First-principles data

| Compound | Space group | System | Functional | Result |
|---|---|---|---|---|
| AgSiP | R3m, no. 160 | - | DFT-r2SCAN | E_above_hull 57 meV per atom; cohesive energy (E_coh) 3.70 eV atom⁻¹; density 4.47 g/cc |
| Zr3N4 | Pnma | interstitial Na | DFT-r2SCAN | ΔV on adding one Na atom 10.1 Å³; Na-induced change in net cell magnetic moment (one atom added) 0.00 Bohr magnetons |